When PbZrF6 (Cmme) is calculated with PBE0, the net moment is 0.00 μB per formula unit.